Simulation summary

compound, symmetry, system, method, remark, result
Cu3Co9O16, C222, "V(O)^× center, in the oxygen-rich limit", r2SCAN, -, formation energy 3.70 eV
MnZr2Se4, C2/m, -, r2SCAN, -, elastic constant (C11) 111 GPa; elastic constant (C12) 44.8 GPa; elastic constant (C13) 28.5 GPa; elastic constant (C22) 126 GPa; elastic constant (C23) 28.8 GPa; elastic constant (C33) 126 GPa
Co7Ni2, P-31m, -, r2SCAN, -, calculated band gap 0.00 eV
Rb2MoIBr5, I4mm, -, r²SCAN+U+rVV10, -, hole mass (in the ab plane) 2.0 m_e; hole mass (along c) 0.94 m_e
Mg2Pt3O8, C2/m, at 600 K, r2SCAN, -, median free path (heat carriers) 48 nm; median speed (heat carriers) 2.9 km/s; median lifetime (heat carriers) 13 ps
6H-perovskite Ba3CoSb2O9, -, -, r²SCAN+U, -, formation energy -2.36 eV per atom
Al4N2AsSb, Pmm2, -, r2SCAN, -, volume 16.5 Å³ per atom
La6Ni6P17, I-43m, -, r2SCAN, -, interband ε2 (3 eV) 15; interband ε2 (5 eV) 11
Ag3VSe4, P-43m, -, r²SCAN+rVV10, -, electron effective mass 4.80 electron masses
YIrSi, P4/nmm, -, r2SCAN, -, states at the Fermi level 0.38 per eV per atom
Ba6RhPtAg2, P2_1/c, -, r2SCAN, -, plasma frequency 1.69 eV; rms Fermi velocity 2.45 ×10⁵ m/s; resistivity times mean free path 44.6 ×10⁻¹⁶ Ω m²; lowest plasma frequency 1.46 eV; highest plasma frequency 1.91 eV; resistivity times mean free path along best axis 34.8 ×10⁻¹⁶ Ω m²
La2Si2O7, P1, "Mg on La's site, site 1a at 0.06 0.53 0.48", r²SCAN with HSE06 band edges, further charges may be stable, emission width at 300 K (electron capture at charge 0) 0.80 eV
Hf4Zn3Al, Pmm2, -, r2SCAN, -, states at Fermi level with spin-orbit coupling 0.65 per eV per atom; cohesive energy with spin-orbit coupling 4.29 eV/atom
C2H4N2S2, P21/c, -, HSE06+D3(BJ), without LO-TO splitting, highest zone-center phonon 3290 cm⁻¹
wolframite-type gallium tantalate, -, Ta(i) center, r²SCAN with HSE06 band edges, further charges may be stable, transition level above valence band (0/-1) 4.38 eV; transition level below conduction band (0/-1) 0.76 eV; transition level above valence band (-1/-2) 4.94 eV; transition level below conduction band (-1/-2) 0.20 eV
LaMg5Ga2, Immm, -, r2SCAN, -, resistivity times mean free path along worst axis 22.0 ×10⁻¹⁶ Ω m²
orthorhombic YCuS2(100)/tetragonal Ba3TiS5(001), -, -, r²SCAN+rVV10 with HSE06 band edges, -, valence offset (film less substrate) 0.0767 eV; conduction offset (film less substrate) 0.524 eV
Ga4Al2PSb5, R3, -, HSE06, -, calculated smallest direct gap 0.677 eV
Ag2AuZn2, C2/m, -, r2SCAN, -, resistivity times mean free path along worst axis 13.2 ×10⁻¹⁶ Ω m²
thallium dihydrogen phosphite (TlH2PO3), Pna2_1, -, r2SCAN, -, elastic constant (C11) 25.6 GPa; elastic constant (C12) 8.1 GPa; elastic constant (C13) 8.9 GPa; elastic constant (C22) 24.1 GPa; elastic constant (C23) 9.2 GPa; elastic constant (C33) 16.1 GPa
Rb4Cu2HgO4, C2/m, -, r²SCAN+U, -, density 4.87 g/cm³
Co4Ti3Fe, Im-3m, constrained to the Co4Mn3Fe lattice, PBEsol, -, lowest optical phonon at the zone centre (negative if imaginary) -32.21 cm⁻¹
manganese metasilicate (MnSiO3), P2_1/c, -, r²SCAN+U, -, magnetic moment 0.00 μB per atom
Sr8P5F, I-4, -, r²SCAN+rVV10 shifted to the HSE06 gap, -, refractive index at long wavelengths 2.62; electronic permittivity 6.85; refractive index at 589 nm 3.09; birefringence at long wavelengths 0.086; birefringence at 589 nm 0.309; onset of direct absorption at 1 per μm 1.98 eV